{"compound": "Ca1 Co2 Si3", "space_group": "Cmcm", "method": "r2SCAN meta-GGA", "average Ca Bader charge [e]": 1.34, "average Co Bader charge [e]": -0.70, "average Si Bader charge [e]": 0.02}
{"compound": "Au1 La7 Pt4", "space_group": "Cm", "method": "r2SCAN meta-GGA", "average La Bader charge [e]": 1.38, "average Pt Bader charge [e]": -1.98, "average Au Bader charge [e]": -1.71}
{"compound": "Ba3 Fe2 O9 Zr1", "space_group": "P-3m1", "method": "r2SCAN+U", "average Ba Bader charge [e]": 1.58, "average Fe Bader charge [e]": 1.95, "average Zr Bader charge [e]": 2.58, "average O Bader charge [e]": -1.25}
{"compound": "As2 Fe1 O7", "space_group": "C2", "method": "r2SCAN+U", "average Fe Bader charge [e]": 2.08, "average As Bader charge [e]": 2.86, "average O Bader charge [e]": -1.11}
{"compound": "Ca2 Cu1 O8 P2", "space_group": "C2/m", "method": "r2SCAN+U", "average Ca Bader charge [e]": 1.67, "average Cu Bader charge [e]": 1.27, "average P Bader charge [e]": 3.86, "average O Bader charge [e]": -1.54}
{"compound": "N2 Sc1 V1", "space_group": "P63/mmc", "method": "r2SCAN meta-GGA", "average Sc Bader charge [e]": 1.80, "average V Bader charge [e]": 1.61, "average N Bader charge [e]": -1.71}
{"compound": "Cr1 V4 W4", "space_group": "I4/mmm", "method": "r2SCAN meta-GGA", "average V Bader charge [e]": 0.49, "average W Bader charge [e]": -0.54, "average Cr Bader charge [e]": 0.19}
{"compound": "Cs3 Np3 Se8 Sn1", "space_group": "R-3m", "method": "r2SCAN+rVV10", "average Cs Bader charge [e]": 0.79, "average Np Bader charge [e]": 1.84, "average Sn Bader charge [e]": 1.14, "average Se Bader charge [e]": -1.13}
{"compound": "Ba1 Np1 O6 Pt1", "space_group": "P312", "method": "r2SCAN meta-GGA", "average Ba Bader charge [e]": 1.70, "average Pt Bader charge [e]": 1.61, "average Np Bader charge [e]": 2.76, "average O Bader charge [e]": -1.01}
{"compound": "Fe1 Sb1 Sc4", "space_group": "C2/c", "method": "r2SCAN meta-GGA", "average Sc Bader charge [e]": 1.17, "average Fe Bader charge [e]": -2.47, "average Sb Bader charge [e]": -2.21}
{"compound": "Mo1 O12 P2 Zr2", "space_group": "Pbcn", "method": "r2SCAN meta-GGA", "average Zr Bader charge [e]": 2.81, "average Mo Bader charge [e]": 2.80, "average P Bader charge [e]": 3.92, "average O Bader charge [e]": -1.36}
{"compound": "Sc2 Si1 Zn1", "space_group": "P21/m", "method": "r2SCAN meta-GGA", "average Sc Bader charge [e]": 1.52, "average Zn Bader charge [e]": -1.27, "average Si Bader charge [e]": -1.76}
{"compound": "C8H12Br2Se", "space_group": "C2/c", "method": "r2SCAN+rVV10", "average C Bader charge [e]": -0.02, "average H Bader charge [e]": 0.04, "average Se Bader charge [e]": 0.15, "average Br Bader charge [e]": -0.23}
{"compound": "Ag3 Ba1 F6", "space_group": "Cmmm", "method": "r2SCAN meta-GGA", "average Ag Bader charge [e]": 0.92, "average Ba Bader charge [e]": 1.73, "average F Bader charge [e]": -0.75}
{"compound": "Ca3Ag(CO3)4", "space_group": "C2", "method": "r2SCAN meta-GGA", "average Ag Bader charge [e]": 0.96, "average Ca Bader charge [e]": 1.67, "average C Bader charge [e]": 2.39, "average O Bader charge [e]": -1.29}
{"compound": "Fe2RuGa", "space_group": "F-43m", "method": "r2SCAN meta-GGA", "average Fe Bader charge [e]": 0.26, "average Ru Bader charge [e]": -0.75, "average Ga Bader charge [e]": 0.22}
{"compound": "type-V clathrate Si", "space_group": "P63/mmc", "method": "r2SCAN meta-GGA", "average Si Bader charge [e]": 0.00}
{"compound": "Br8 Li2 Np1 Sr1", "space_group": "P-1", "method": "r2SCAN+U", "average Li Bader charge [e]": 0.90, "average Sr Bader charge [e]": 1.61, "average Np Bader charge [e]": 2.18, "average Br Bader charge [e]": -0.70}
{"compound": "Au1 Ca3 Sb1", "space_group": "P21/m", "method": "r2SCAN+rVV10", "average Ca Bader charge [e]": 1.32, "average Au Bader charge [e]": -1.64, "average Sb Bader charge [e]": -2.31}
{"compound": "Ra(OH)Br·2H2O", "space_group": "P4/nmm", "method": "r2SCAN+rVV10", "average Ra Bader charge [e]": 1.65, "average O Bader charge [e]": -1.32, "average H Bader charge [e]": 0.62, "average Br Bader charge [e]": -0.80}
{"compound": "As1 Ba3 Pd1", "space_group": "P21/c", "method": "r2SCAN+rVV10", "average Ba Bader charge [e]": 1.11, "average Pd Bader charge [e]": -1.46, "average As Bader charge [e]": -1.87}
{"compound": "F8 K3 Ta1", "space_group": "P63mc", "method": "r2SCAN meta-GGA", "average K Bader charge [e]": 0.90, "average Ta Bader charge [e]": 3.29, "average F Bader charge [e]": -0.75}
{"compound": "Cs2RuCl5F", "space_group": "I4mm", "method": "r2SCAN+rVV10", "average Cs Bader charge [e]": 0.88, "average Ru Bader charge [e]": 1.58, "average Cl Bader charge [e]": -0.54, "average F Bader charge [e]": -0.62}
{"compound": "Al3 Cu2 Ni1 Sc2 Y1", "space_group": "Amm2", "method": "r2SCAN meta-GGA", "average Y Bader charge [e]": 1.57, "average Sc Bader charge [e]": 1.53, "average Ni Bader charge [e]": -2.99, "average Cu Bader charge [e]": -1.86, "average Al Bader charge [e]": 0.69}